Simulation summary

Compound & Symmetry & Functional & Remark & Result \\
\hline
Na5NiSN2 & P4/mmm & LDA & another spin order may be lower & magnetic moment per formula unit 1.00 μB \\
Lu$_3$Al$_5$C$_6$ & P3m1, No. 156 & r²SCAN+D3 & - & total spin moment 0.00 μB per formula unit \\
LiMgAlF$_6$ & P321, No. 150 & r²SCAN+rVV10 & - & net magnetic moment 0.00 μB per formula unit \\
Rh6AgNi & P-6m2 & LDA (VWN) & another spin order may be lower & magnetic moment per formula unit 2.81 μB \\
PbCl$_4$ & P2$_1$/m, No. 11 & PBE & - & magnetic moment 0.00 μB/formula unit \\
Ba$_3$SrSn$_3$Si & Pmm2, No. 25 & PBEsol & - & magnetic moment 0.00 μB per formula unit \\
Zr5Ge3B & P63/mcm & r2SCAN & - & magnetic moment per formula unit 0.00 μB \\
ScGaS$_3$ & P6$_1$, No. 169 & r2SCAN & - & magnetic moment per formula unit 0.00 μB \\
GaAlTe$_2$ & I4cm, No. 108 & r²SCAN+D4 & - & net moment per formula unit 0.00 μB \\
USc2Hf2Pt5 & Cmcm & r2SCAN & - & net magnetic moment 0.00 μB per formula unit \\
chalcopyrite CuFeS$_2$ & - & r²SCANh & - & total magnetic moment 0.00 μB/formula unit \\
V$_3$SnO$_8$ & P2, No. 3 & PBEsol & - & total magnetic moment per formula unit 3.0 μB \\
Ca6Co(CN2)2N3 & P21212 & r2SCAN & - & total magnetic moment per formula unit 0.00 μB \\
Cu$_2$FeH$_6$ & Fm$\bar{3}$m, No. 225 & PBE & another spin order may be lower & net moment 1.39 μB/formula unit \\
NbOClF & C2, No. 5 & r²SCAN+rVV10 & - & total magnetic moment per formula unit 0.00 μB \\
SbTeI & P3m1 & r²SCAN+rVV10 & - & total magnetic moment 0.00 μB/formula unit \\
HfP$_2$ & P2$_1$/m, No. 11 & r²SCAN+rVV10 & - & total spin moment 0.00 μB per formula unit \\
CoRuSe4 & P21/c & r2SCAN & - & total spin moment per formula unit 1.00 μB \\
GeSiS & P2221 & r²SCAN+rVV10 & - & total spin moment 0.00 μB/formula unit \\
CrMnRh$_6$ & P4/mmm, No. 123 & r2SCAN & - & net magnetic moment 0.00 μB/formula unit \\
Mg2SnPBr3 & P4/nmm & r²SCAN+rVV10 & - & magnetic moment 0.00 μB/formula unit \\
Sc(AsF$_6$)F$_2$ & Pmn2$_1$, No. 31 & r²SCAN+rVV10 & - & net magnetic moment per formula unit 0.00 μB \\
Ca2LaRuO6 & R-3 & HSE06@PBE & another spin order may be lower & total magnetic moment 3.0 μB/formula unit \\
Ga$_3$AlSbAs$_3$ & P3m1, No. 156 & r²SCAN+rVV10 & - & net magnetic moment 0.00 μB/formula unit \\
CsNdO$_2$ & P6$_3$/mmc, No. 194 & r2SCAN & 4f moments left out & magnetic moment 0.00 μB per formula unit \\
MnCoNi6 & P4/mmm & PBE & - & total spin moment 8.76 μB per formula unit \\
FeB & Pnma, No. 62 & PBE & - & net magnetic moment per formula unit 1.12 μB \\
LuAgSe2 & P-421m & r²SCAN+D4 & - & total magnetic moment 0.00 μB per formula unit \\
NaBaSbS3 & P21/c & r2SCAN & - & total magnetic moment per formula unit 0.00 μB \\
Ba$_2$NiGe$_2$O$_7$ & P2$_1$2$_1$2, No. 18 & r2SCAN & another spin order may be lower & net magnetic moment per formula unit 2.00 μB \\
RbAl$_2$PS$_6$ & I4cm, No. 108 & r2SCAN & - & total magnetic moment per formula unit 0.00 μB \\
Ti$_7$Cu$_3$Al$_4$ & P4mm, No. 99 & PBEsol & - & net moment 0.00 μB per formula unit \\